First-principles data

At the r²SCAN level, trigonal K$_2$LiCrH$_6$ in P$\bar{3}$m1 shows a magnitude of C$_Q$(Li) of 0.127 MHz, a highest ν$_{NQR}$(Li) of 0.063 MHz, a principal EFG component V$_{zz}$ at the Cr site of -0.74 ×10²¹ V/m², a (V$_{xx}$ − V$_{yy}$)/V$_{zz}$ at the Cr site of 0.00, a magnitude of C$_Q$(Cr) of 2.69 MHz and a highest ν$_{NQR}$(Cr) of 1.34 MHz. According to r2SCAN+rVV10, monoclinic RbNaCd$_3$S$_4$ in Cm has a magnitude of C$_Q$(Na) of 3.99 MHz and a highest ν$_{NQR}$(Na) of 2.03 MHz. According to r²SCAN, tetragonal MoNi$_5$Cu$_2$ in I4/mmm has a magnitude of C$_Q$(Cu) of 0.483 MHz and a highest ν$_{NQR}$(Cu) of 0.241 MHz. According to r2SCAN+U, Br6Cs2U in Fm-3m has a magnitude of C$_Q$(Br) of 42.3 MHz and a highest ν$_{NQR}$(Br) of 21.2 MHz.